Simulation summary

- hexagonal lead iodide (0001) [4H polytype] covered by monoclinic CuNbO3(021): r2SCAN+rVV10 work of separation (WoS) 0.256 J/m2, shortest interatomic distance across the interface 2.97 Å, interface dipole potential 0.338 eV
- monoclinic scandium niobate (110) covered by fcc copper(110), lattice match 3: r2SCAN+rVV10 (remark: this method failed a lab check: work of separation) work of separation (WoS) 1.20 J/m2
- orthorhombic Ag2GeS3(110) covered by cubic barium fluoride (110): r2SCAN+rVV10 work of separation (WoS) 0.465 J/m2, shortest interatomic distance across the interface 1.81 Å, interface dipole potential -1.38 eV
- rhodium(001)/zirconium silicate (100) (zircon type) interface: r2SCAN+rVV10 (remark: this method failed a lab check: a work of adhesion's change between two substrates) interfacial cleavage energy 1.25 J/m2, Wad (capped at 2γ_metal) 1.25 J/m2, equilibrium contact angle 126 degrees
- rhombohedral KPrTe2(0001) covered by cubic zirconia(111): r2SCAN+rVV10 work of separation (WoS) 0.22 J/m2, shortest interatomic distance across the interface 2.96 Å, interface dipole potential 0.95 eV
- R-3m Sr2NBr(0001) on F-43m BAs(111)B: r2SCAN+rVV10 work of separation (WoS) 0.22 J/m2, shortest interatomic distance across the interface 3.06 Å
- I41/amd MoB(001) on Pm-3m ThTe(110): r2SCAN+rVV10 work of separation (WoS) 2.54 J/m2, shortest interatomic distance across the interface 2.77 Å, contact potential difference (CPD) 2.04 eV
- Pnma MoO3(100) on Amm2 BaTiO3(010): r2SCAN+rVV10 work of separation (WoS) 0.326 J/m2, shortest interatomic distance across the interface 2.79 Å, interface dipole potential 0.404 eV
- tetragonal copper gallium diselenide (110) covered by orthorhombic strontium pyrotantalate (010): r2SCAN+rVV10 work of separation (WoS) 0.795 J/m2, shortest interatomic distance across the interface 1.97 Å, interface dipole potential -1.44 eV
- cubic hafnium nitride (100) covered by fcc platinum(100): r2SCAN+rVV10 work of separation (WoS) 4.38 J/m2, shortest interatomic distance across the interface 2.23 Å, contact potential difference (CPD) 3.65 eV
- cubic beryllium selenide (100) covered by tetragonal Zr3GeO8(001): r2SCAN+rVV10 work of separation (WoS) 2.13 J/m2, shortest interatomic distance across the interface 1.62 Å, interface dipole potential -0.882 eV
- CdI2 bilayer: r2SCAN+rVV10 reversible work of separation per unit interface area 0.193 J/m2, shear stiffness 8.25 GPa/nm, gap between the layers' outermost nuclei 3.47 Å